crystal	space group	method	r2SCAN+U band gap (on-site term only, from r2SCAN linear response) [eV]
monoclinic Li<sub>3</sub>FeP<sub>2</sub>O<sub>8</sub>	C2/m, No. 12	r2SCAN+U (U by linear response)	3.16